Computed values

Q: What does HSE06 + spin-orbit coupling give for an In₀.₅₆₂₅Ga₀.₄₃₇₅As₀.₁₂₅P₀.₈₇₅/Ga₀.₈₇₅In₀.₁₂₅As heterostructure, strained to GaAs (001)?
A: The electron barrier from the first layer into the second is -0.200 eV, the hole barrier from the first layer into the second is -0.385 eV, the theoretical first layer's gap is 1.67 eV and the theoretical second layer's gap is 1.09 eV.

Q: What does a dielectric-dependent hybrid + spin-orbit coupling give for a BaTiO₃/Pb₀.₅Ba₀.₅TiO₃ heterostructure, strained to SrTiO₃ (001) (remark: this method failed a lab check: barrier for electrons)?
A: The electron barrier from the first layer into the second is 0.0460 eV.

Q: What does HSE06 + spin-orbit coupling give for a Ge₀.₀₉₃₇₅Si₀.₉₀₆₂₅/Ge₀.₈₇₅Si₀.₁₂₅ heterostructure, strained to Si₀.₇₅Ge₀.₂₅ (001)?
A: The electron barrier from the first layer into the second is 0.415 eV, the hole barrier from the first layer into the second is -0.746 eV, the theoretical first layer's gap is 0.986 eV and the theoretical second layer's gap is 0.654 eV.

Q: What does HSE06 + spin-orbit coupling give for a Ga₀.₇₅In₀.₂₅As/GaAs heterostructure, strained to Al₀.₄₃₇₅Ga₀.₅₆₂₅As (001)?
A: The electron barrier from the first layer into the second is 0.239 eV, the hole barrier from the first layer into the second is 0.106 eV, the theoretical first layer's gap is 0.945 eV and the theoretical second layer's gap is 1.290 eV.

Q: What does a dielectric-dependent hybrid + spin-orbit coupling give for a NaTaO₃/LaIn₀.₅Al₀.₅O₃ heterostructure, strained to GdScO₃ (001) (remark: this method failed a lab check: barrier for electrons)?
A: The electron barrier from the first layer into the second is 2.171 eV.

Task: estimate the HSE06 + spin-orbit coupling result for a CdTe₀.₅Se₀.₅/CdS₀.₁₈₇₅Se₀.₀₆₂₅Te₀.₇₅ heterostructure, strained to MgTe (110).
Answer: electron barrier from the first layer into the second 0.143 eV, hole barrier from the first layer into the second -0.099 eV, theoretical first layer's gap 1.037 eV and theoretical second layer's gap 1.081 eV

Task: estimate the HSE06 + spin-orbit coupling result for a Ga₀.₄₃₇₅In₀.₅₆₂₅P/Ge₀.₉₀₆₂₅Si₀.₀₉₃₇₅ heterostructure, strained to Ge (110) (remark: this method failed a lab check: barrier for electrons).
Answer: electron barrier from the first layer into the second -0.187 eV

Task: estimate the HSE06 + spin-orbit coupling result for ZnS0.125Te0.875/Hg0.5Cd0.5S on InP(001).
Answer: electron barrier from the first layer into the second -1.805 eV, hole barrier from the first layer into the second 1.017 eV, theoretical first layer's gap 1.949 eV and theoretical second layer's gap 1.161 eV

Task: estimate the HSE06 + spin-orbit coupling result for a Ga₀.₆₈₇₅In₀.₃₁₂₅As/AlSb₀.₄₃₇₅P₀.₅₆₂₅ heterostructure, strained to GaAs (001).
Answer: electron barrier from the first layer into the second 0.257 eV, hole barrier from the first layer into the second 0.098 eV, theoretical first layer's gap 0.878 eV and theoretical second layer's gap 1.234 eV

Q: What does HSE06 + spin-orbit coupling give for a Zn₀.₅₆₂₅Mg₀.₄₃₇₅Se₀.₉₃₇₅Te₀.₀₆₂₅/Hg₀.₃₁₂₅Zn₀.₀₆₂₅Cd₀.₆₂₅S heterostructure, strained to InP (001)?
A: The electron barrier from the first layer into the second is -1.125 eV, the hole barrier from the first layer into the second is 0.151 eV, the theoretical first layer's gap is 2.487 eV and the theoretical second layer's gap is 1.512 eV.

Task: estimate the HSE06 + spin-orbit coupling result for a Ga₀.₈₁₂₅Al₀.₁₈₇₅N/AlN heterostructure, strained to Al₀.₃₁₂₅Ga₀.₆₈₇₅N (0001).
Answer: electron barrier from the first layer into the second 1.161 eV, theoretical first layer's gap 3.623 eV and theoretical second layer's gap 5.252 eV

Task: estimate the a dielectric-dependent hybrid + spin-orbit coupling result for PbTiO3/NaTa0.25Sb0.75O3 on GdScO3(001) (remark: this method failed a lab check: barrier for electrons).
Answer: electron barrier from the first layer into the second -0.191 eV

Task: estimate the HSE06 + spin-orbit coupling result for a Ga₀.₅₆₂₅In₀.₄₃₇₅As/GaSb₀.₃₇₅As₀.₆₂₅ heterostructure, strained to InP (001).
Answer: electron barrier from the first layer into the second 0.341 eV, hole barrier from the first layer into the second -0.331 eV, theoretical first layer's gap 0.627 eV and theoretical second layer's gap 0.637 eV

Q: What does HSE06 + spin-orbit coupling give for In0.25Al0.75As0.5625P0.4375/InP on InP(001)?
A: The electron barrier from the first layer into the second is -0.346 eV, the hole barrier from the first layer into the second is 0.062 eV, the theoretical first layer's gap is 1.669 eV and the theoretical second layer's gap is 1.384 eV.

Q: What does HSE06 + spin-orbit coupling give for a Zn₀.₈₁₂₅Mg₀.₁₈₇₅O/ZnO heterostructure, strained to ZnO (0001)?
A: The electron barrier from the first layer into the second is -0.268 eV, the theoretical first layer's gap is 2.857 eV and the theoretical second layer's gap is 2.472 eV.

Q: What does HSE06 + spin-orbit coupling give for a Ge₀.₅₃₁₂₅Si₀.₄₆₈₇₅/Ge₀.₂₁₈₇₅Si₀.₇₈₁₂₅ heterostructure, strained to Si₀.₇₅Ge₀.₂₅ (001)?
A: The electron barrier from the first layer into the second is -0.166 eV, the hole barrier from the first layer into the second is 0.311 eV, the theoretical first layer's gap is 0.879 eV and the theoretical second layer's gap is 1.02 eV.

Q: What does HSE06 + spin-orbit coupling give for an AlP₀.₈₁₂₅As₀.₁₈₇₅/GaP₀.₃₇₅As₀.₆₂₅ heterostructure, strained to GaP (110)?
A: The electron barrier from the first layer into the second is 0.445 eV, the hole barrier from the first layer into the second is -0.924 eV, the theoretical first layer's gap is 1.995 eV and the theoretical second layer's gap is 1.515 eV.

Q: What does HSE06 + spin-orbit coupling give for a GaSb₀.₅As₀.₅/Al₀.₁₈₇₅Ga₀.₈₁₂₅As₀.₄₃₇₅Sb₀.₅₆₂₅ heterostructure, strained to InP (001)?
A: The electron barrier from the first layer into the second is 0.212 eV, the hole barrier from the first layer into the second is 0.00942 eV, the theoretical first layer's gap is 0.741 eV and the theoretical second layer's gap is 0.962 eV.

Task: estimate the HSE06 + spin-orbit coupling result for a Ga₀.₂₅In₀.₇₅As/In₀.₇₅Al₀.₀₆₂₅Ga₀.₁₈₇₅As heterostructure, strained to In₀.₇₅Al₀.₂₅As (001).
Answer: electron barrier from the first layer into the second 0.0838 eV, hole barrier from the first layer into the second 0.0254 eV, theoretical first layer's gap 0.415 eV and theoretical second layer's gap 0.525 eV

Task: estimate the HSE06 + spin-orbit coupling result for Zn0.6875Mg0.3125Se/Hg0.5Zn0.5S0.6875Se0.3125 on GaAs(001).
Answer: electron barrier from the first layer into the second -1.108 eV, hole barrier from the first layer into the second -0.217 eV, theoretical first layer's gap 2.591 eV and theoretical second layer's gap 1.266 eV

Task: estimate the HSE06 + spin-orbit coupling result for an InSb₀.₀₆₂₅As₀.₉₃₇₅/Ga₀.₈₇₅Al₀.₁₂₅Sb heterostructure, strained to InAs (001).
Answer: electron barrier from the first layer into the second 0.987 eV, hole barrier from the first layer into the second -0.466 eV, theoretical first layer's gap 0.212 eV and theoretical second layer's gap 0.733 eV

Q: What does HSE06 + spin-orbit coupling give for an AlSb₀.₆₈₇₅As₀.₃₁₂₅/AlSb heterostructure, strained to InAs (110)?
A: The electron barrier from the first layer into the second is 0.055 eV, the hole barrier from the first layer into the second is -0.175 eV, the theoretical first layer's gap is 1.482 eV and the theoretical second layer's gap is 1.362 eV.

Q: What does HSE06 + spin-orbit coupling give for Hg0.0625Zn0.1875Mg0.75Se/CdS on InP(001)?
A: The electron barrier from the first layer into the second is -0.789 eV, the hole barrier from the first layer into the second is 0.0982 eV, the theoretical first layer's gap is 2.78 eV and the theoretical second layer's gap is 2.09 eV.

Task: estimate the HSE06 + spin-orbit coupling result for an In₀.₃₇₅Ga₀.₆₂₅As₀.₃₁₂₅P₀.₆₈₇₅/GaAs heterostructure, strained to GaAs (110).
Answer: electron barrier from the first layer into the second -0.079 eV, hole barrier from the first layer into the second -0.246 eV, theoretical first layer's gap 1.629 eV and theoretical second layer's gap 1.304 eV

Q: What does HSE06 + spin-orbit coupling give for Si0.125Ge0.84375Sn0.03125/ZnS0.1875Se0.8125 on GaAs(110) (remark: this method failed a lab check: barrier for electrons)?
A: The electron barrier from the first layer into the second is -0.028 eV.

Task: estimate the HSE06 + spin-orbit coupling result for an In₀.₁₂₅Al₀.₆₂₅Ga₀.₂₅N/Ga₀.₆₂₅Al₀.₃₇₅N heterostructure, strained to GaN (0001).
Answer: electron barrier from the first layer into the second 0.081 eV, theoretical first layer's gap 3.817 eV and theoretical second layer's gap 3.881 eV

Q: What does HSE06 + spin-orbit coupling give for an In₀.₅Ga₀.₅As₀.₉₃₇₅P₀.₀₆₂₅/In₀.₇₅Al₀.₂₅As₀.₁₂₅P₀.₈₇₅ heterostructure, strained to InP (001)?
A: The electron barrier from the first layer into the second is 0.534 eV, the hole barrier from the first layer into the second is 0.424 eV, the theoretical first layer's gap is 0.698 eV and the theoretical second layer's gap is 1.66 eV.

Q: What does HSE06 + spin-orbit coupling give for a Ge/Sn₀.₁₂₅Ge₀.₈₇₅ heterostructure, strained to Si₀.₂₅Ge₀.₇₅ (001)?
A: The electron barrier from the first layer into the second is -0.106 eV, the hole barrier from the first layer into the second is -0.259 eV and the theoretical first layer's gap is 0.704 eV.

Q: What does HSE06 + spin-orbit coupling give for a GaSb/In₀.₂₅Al₀.₇₅As₀.₆₈₇₅Sb₀.₃₁₂₅ heterostructure, strained to GaSb (110)?
A: The electron barrier from the first layer into the second is -0.156 eV, the hole barrier from the first layer into the second is 0.573 eV, the theoretical first layer's gap is 0.593 eV and the theoretical second layer's gap is 1.011 eV.

Q: What does HSE06 + spin-orbit coupling give for AlAs0.9375Sb0.0625/GaAs0.9375Sb0.0625 on AlAs0.9375Sb0.0625(001)?
A: The electron barrier from the first layer into the second is -0.238 eV, the hole barrier from the first layer into the second is -0.547 eV, the theoretical first layer's gap is 1.856 eV and the theoretical second layer's gap is 1.070 eV.

Q: What does a dielectric-dependent hybrid + spin-orbit coupling give for a β-Ga1.5Al0.5O3/β-AlGaO3 heterostructure, strained to β-Ga1.5Al0.5O3 (010)?
A: The electron barrier from the first layer into the second is 0.616 eV, the theoretical first layer's gap is 5.58 eV and the theoretical second layer's gap is 6.26 eV.

Task: estimate the HSE06 + spin-orbit coupling result for a Ge/Cd₀.₆₂₅Zn₀.₃₇₅S heterostructure, strained to GaAs (110) (remark: this method failed a lab check: barrier for electrons).
Answer: electron barrier from the first layer into the second -0.278 eV